r2SCAN+rVV10 run on BaSb₂O₄ (#20) finished: total magnetic moment per atom = 0.00 μ_B/atom
GGA-PBE run on BeGeN₂ (#33) finished: total magnetic moment per atom = 0.00 μ_B/atom
r2SCAN+rVV10 run on OsP (#62) finished: total magnetic moment per atom = 0.00 μ_B/atom
r2SCAN+rVV10 run on CdI2-type MnI₂ finished: total magnetic moment per atom = 0.00 μ_B/atom
r2SCAN+rVV10 run on Ca2PdH5 (Immm) finished: total magnetic moment per atom = 0.00 μ_B/atom
r²SCAN run on SmGa₂Al₂ (#139) (remark: 4f moments left out) finished: total magnetic moment per atom = 0.00 μ_B/atom
rev-vdW-DF2 run on Na₂BaH₃Cl (#107) finished: total magnetic moment per atom = 0.00 μ_B/atom
HSE06+D3 run on Al₂S₃ (#9) finished: total magnetic moment per atom = 0.00 μ_B/atom
r²SCAN run on Fe₇B₃ (#186) finished: total magnetic moment per atom = 1.61 μ_B/atom
PBE+D3 run on Si(NH3)H3I (P21/m) finished: total magnetic moment per atom = 0.00 μ_B/atom
r2SCAN+U+rVV10 run on Cs2CrGeCl6 (I4/mmm) finished: total magnetic moment per atom = 0.00 μ_B/atom
GGA-PBE run on NaZnBi (P4/nmm) finished: total magnetic moment per atom = 0.00 μ_B/atom
r²SCAN run on Li₂Hg₃ZnO₄ (#25) finished: total magnetic moment per atom = 0.00 μ_B/atom
r²SCAN run on K₂NaIF₂ (#62) finished: total magnetic moment per atom = 0.00 μ_B/atom
r²SCAN run on SrLaBiCl2 (P3m1) finished: total magnetic moment per atom = 0.00 μ_B/atom
r²SCAN run on LuCoZnGa4 (Pmm2) finished: total magnetic moment per atom = 0.00 μ_B/atom